Ca2RhIr3Sb4 (calcium rhodium iridium antimonide) in No. 115 by r2SCAN => V_zz(Ca) 0.70 ×10²¹ V/m², quadrupole asymmetry parameter for calcium 0.38, absolute value of eQV_zz/h at the calcium nucleus 0.689 MHz, highest pure quadrupole resonance frequency of calcium 0.146 MHz, quadrupole asymmetry parameter for rhodium 0.00
PaOCl in No. 166 by r2SCAN+rVV10 => V_zz(O) 1.74 ×10²¹ V/m², quadrupole asymmetry parameter for oxygen 0.03, absolute value of eQV_zz/h at the oxygen nucleus 1.08 MHz, highest pure quadrupole resonance frequency of oxygen 0.323 MHz, V_zz(Cl) 0.37 ×10²¹ V/m², quadrupole asymmetry parameter for chlorine 0.43
In3HfBr7 (indium hafnium bromide) in No. 8 by r2SCAN+rVV10 => V_zz(Hf) -2.09 ×10²¹ V/m², quadrupole asymmetry parameter for hafnium 0.93, absolute value of eQV_zz/h at the hafnium nucleus 170 MHz, highest pure quadrupole resonance frequency of hafnium 33.0 MHz
Ba3In3Sn in C2/m by r2SCAN => V_zz(Sn) 8.10 ×10²¹ V/m², quadrupole asymmetry parameter for tin 0.19
CsKTlCl3 (cesium potassium thallium chloride) in No. 11 by r2SCAN+rVV10 => V_zz(Cs) -2.24 ×10²¹ V/m², quadrupole asymmetry parameter for cesium 0.01, absolute value of eQV_zz/h at the cesium nucleus 0.186 MHz, highest pure quadrupole resonance frequency of cesium 0.040 MHz, V_zz(K) -1.20 ×10²¹ V/m², quadrupole asymmetry parameter for potassium 0.41
Ba2Ag5Al4Ge in Amm2 by r2SCAN => V_zz(Al) -1.52 ×10²¹ V/m², quadrupole asymmetry parameter for aluminum 0.98, absolute value of eQV_zz/h at the aluminum nucleus 5.37 MHz, highest pure quadrupole resonance frequency of aluminum 1.43 MHz, V_zz(Ge) -6.30 ×10²¹ V/m², quadrupole asymmetry parameter for germanium 0.06
CdIn2GeAs4 in I-42m by r2SCAN+rVV10 => V_zz(Ge) 0.024 ×10²¹ V/m², quadrupole asymmetry parameter for germanium 0.00, absolute value of eQV_zz/h at the germanium nucleus 0.114 MHz, highest pure quadrupole resonance frequency of germanium 0.019 MHz, V_zz(As) 12.5 ×10²¹ V/m², quadrupole asymmetry parameter for arsenic 0.56
La-Co-Rh-Ir compound La8CoRh2Ir in No. 10 by r2SCAN => V_zz(Co) -5.68 ×10²¹ V/m², quadrupole asymmetry parameter for cobalt 0.31, absolute value of eQV_zz/h at the cobalt nucleus 57.7 MHz, highest pure quadrupole resonance frequency of cobalt 12.2 MHz, V_zz(Rh) -7.58 ×10²¹ V/m², quadrupole asymmetry parameter for rhodium 0.66
Ba-Pd-Zn compound Ba4PdZn3 in No. 25 by r2SCAN => V_zz(Pd) -6.26 ×10²¹ V/m², quadrupole asymmetry parameter for palladium 0.86, absolute value of eQV_zz/h at the palladium nucleus 99.8 MHz, highest pure quadrupole resonance frequency of palladium 27.0 MHz
Ca2MnIr2 in C2/c by r2SCAN => V_zz(Ca) 3.55 ×10²¹ V/m², quadrupole asymmetry parameter for calcium 0.74, absolute value of eQV_zz/h at the calcium nucleus 3.50 MHz, highest pure quadrupole resonance frequency of calcium 0.706 MHz, V_zz(Mn) -6.33 ×10²¹ V/m², quadrupole asymmetry parameter for manganese 0.42
Y2MnNi3As4 (yttrium manganese nickel arsenide) in No. 115 by r2SCAN => V_zz(Y) 0.35 ×10²¹ V/m², quadrupole asymmetry parameter for yttrium 0.82, V_zz(Mn) -0.16 ×10²¹ V/m², quadrupole asymmetry parameter for manganese 0.00, absolute value of eQV_zz/h at the manganese nucleus 1.28 MHz, highest pure quadrupole resonance frequency of manganese 0.384 MHz
ordered In0.5Al0.5Sb in No. 160 by r2SCAN+rVV10 => V_zz(In) 0.61 ×10²¹ V/m², quadrupole asymmetry parameter for indium 0.00, absolute value of eQV_zz/h at the indium nucleus 11.5 MHz, highest pure quadrupole resonance frequency of indium 1.91 MHz, V_zz(Al) -0.21 ×10²¹ V/m², quadrupole asymmetry parameter for aluminum 0.00
Cs4Cd2PbGe (cesium cadmium lead germanide) in No. 38 by r2SCAN => V_zz(Cd) -24.4 ×10²¹ V/m², quadrupole asymmetry parameter for cadmium 0.33, V_zz(Pb) -14.7 ×10²¹ V/m², quadrupole asymmetry parameter for lead 0.68, V_zz(Ge) 2.90 ×10²¹ V/m², quadrupole asymmetry parameter for germanium 0.19
Tl3CeBi2Se6 (thallium cerium bismuth selenide) in No. 12 by r2SCAN+rVV10 => V_zz(Bi) -3.53 ×10²¹ V/m², quadrupole asymmetry parameter for bismuth 0.29, absolute value of eQV_zz/h at the bismuth nucleus 36.0 MHz, highest pure quadrupole resonance frequency of bismuth 5.96 MHz
CaAgBiCl6 (calcium silver bismuth chloride) in No. 163 by r2SCAN+rVV10 => V_zz(Ag) 0.60 ×10²¹ V/m², quadrupole asymmetry parameter for silver 0.00, V_zz(Ca) 0.57 ×10²¹ V/m², quadrupole asymmetry parameter for calcium 0.00, absolute value of eQV_zz/h at the calcium nucleus 0.566 MHz, highest pure quadrupole resonance frequency of calcium 0.121 MHz
BiHgTeI in No. 156 by r2SCAN+rVV10 => V_zz(Bi) 6.29 ×10²¹ V/m², quadrupole asymmetry parameter for bismuth 0.00, absolute value of eQV_zz/h at the bismuth nucleus 64.2 MHz, highest pure quadrupole resonance frequency of bismuth 10.7 MHz, V_zz(Te) -2.01 ×10²¹ V/m², quadrupole asymmetry parameter for tellurium 0.00
Pr-Ni-Ga compound Pr2NiGa12 in No. 125 by r2SCAN => V_zz(Ni) -1.36 ×10²¹ V/m², quadrupole asymmetry parameter for nickel 0.00, absolute value of eQV_zz/h at the nickel nucleus 5.33 MHz, highest pure quadrupole resonance frequency of nickel 2.67 MHz
Ba-Cd compound BaCd11 in No. 141 by r2SCAN => V_zz(Ba) -0.61 ×10²¹ V/m², quadrupole asymmetry parameter for barium 0.00, absolute value of eQV_zz/h at the barium nucleus 3.50 MHz, highest pure quadrupole resonance frequency of barium 1.75 MHz
CaCoSn3 in I4mm by r2SCAN => V_zz(Ca) 0.50 ×10²¹ V/m², quadrupole asymmetry parameter for calcium 0.00, absolute value of eQV_zz/h at the calcium nucleus 0.492 MHz, highest pure quadrupole resonance frequency of calcium 0.105 MHz, V_zz(Co) -1.09 ×10²¹ V/m², quadrupole asymmetry parameter for cobalt 0.00
Cd2Si(P2O7)2 in C2/c by r2SCAN => V_zz(Cd) -8.48 ×10²¹ V/m², quadrupole asymmetry parameter for cadmium 0.12, V_zz(Si) -1.08 ×10²¹ V/m², quadrupole asymmetry parameter for silicon 0.80
Cr-Ni-Rh compound Cr3Ni6Rh2 in No. 2 by r2SCAN => V_zz(Rh) -2.00 ×10²¹ V/m², quadrupole asymmetry parameter for rhodium 0.47
bismuth scandate in No. 160 by r2SCAN => V_zz(Bi) -68.9 ×10²¹ V/m², quadrupole asymmetry parameter for bismuth 0.00, absolute value of eQV_zz/h at the bismuth nucleus 704 MHz, highest pure quadrupole resonance frequency of bismuth 117 MHz, V_zz(Sc) 2.32 ×10²¹ V/m², quadrupole asymmetry parameter for scandium 0.00
Cs4OsO4 (cesium osmium oxide) in No. 87 by r2SCAN => V_zz(Cs) 11.1 ×10²¹ V/m², quadrupole asymmetry parameter for cesium 0.31, absolute value of eQV_zz/h at the cesium nucleus 0.917 MHz, highest pure quadrupole resonance frequency of cesium 0.195 MHz, quadrupole asymmetry parameter for oxygen 0.97
Ba6Ge5N2 in No. 59 by r2SCAN => V_zz(N) -2.58 ×10²¹ V/m², quadrupole asymmetry parameter for nitrogen 0.65, absolute value of eQV_zz/h at the nitrogen nucleus 1.27 MHz, highest pure quadrupole resonance frequency of nitrogen 1.16 MHz
CrNi3Pd4 in C2/m by r2SCAN => V_zz(Cr) 0.27 ×10²¹ V/m², quadrupole asymmetry parameter for chromium 0.90, absolute value of eQV_zz/h at the chromium nucleus 0.977 MHz, highest pure quadrupole resonance frequency of chromium 0.550 MHz
C17H14NOP in No. 2 by r2SCAN+rVV10 => V_zz(P) -13.1 ×10²¹ V/m², quadrupole asymmetry parameter for phosphorus 0.16, V_zz(O) -12.5 ×10²¹ V/m², quadrupole asymmetry parameter for oxygen 0.79, absolute value of eQV_zz/h at the oxygen nucleus 7.71 MHz, highest pure quadrupole resonance frequency of oxygen 2.11 MHz
La-Y-Sn compound LaYSn in No. 139 by r2SCAN => V_zz(La) -1.62 ×10²¹ V/m², quadrupole asymmetry parameter for lanthanum 0.00, absolute value of eQV_zz/h at the lanthanum nucleus 8.07 MHz, highest pure quadrupole resonance frequency of lanthanum 1.73 MHz, V_zz(Y) 4.30 ×10²¹ V/m², quadrupole asymmetry parameter for yttrium 0.94
BaGa2Sn4 in Cmmm by r2SCAN => V_zz(Ba) 4.18 ×10²¹ V/m², quadrupole asymmetry parameter for barium 0.82, absolute value of eQV_zz/h at the barium nucleus 23.8 MHz, highest pure quadrupole resonance frequency of barium 13.2 MHz, V_zz(Ga) 3.44 ×10²¹ V/m², quadrupole asymmetry parameter for gallium 0.72
Fe-Co-Pt compound Fe2CoPt8 in No. 12 by r2SCAN => V_zz(Fe) -0.63 ×10²¹ V/m², quadrupole asymmetry parameter for iron 0.60, V_zz(Co) -3.87 ×10²¹ V/m², quadrupole asymmetry parameter for cobalt 0.24, absolute value of eQV_zz/h at the cobalt nucleus 39.3 MHz, highest pure quadrupole resonance frequency of cobalt 8.38 MHz
Mg-Ti-Au compound MgTiAu2 in No. 47 by r2SCAN => V_zz(Mg) 0.05 ×10²¹ V/m², absolute value of eQV_zz/h at the magnesium nucleus 0.249 MHz, highest pure quadrupole resonance frequency of magnesium 0.074 MHz, V_zz(Ti) 1.98 ×10²¹ V/m², quadrupole asymmetry parameter for titanium 0.17
Ag2MgP2S6 in C2/c by r2SCAN+rVV10 => V_zz(P) -0.59 ×10²¹ V/m², quadrupole asymmetry parameter for phosphorus 0.51
Rh-Pt-Zn-Ga compound RhPtZnGa in No. 47 by r2SCAN => V_zz(Rh) -4.22 ×10²¹ V/m², quadrupole asymmetry parameter for rhodium 0.56, V_zz(Zn) -2.49 ×10²¹ V/m², quadrupole asymmetry parameter for zinc 0.12, absolute value of eQV_zz/h at the zinc nucleus 7.35 MHz, highest pure quadrupole resonance frequency of zinc 2.20 MHz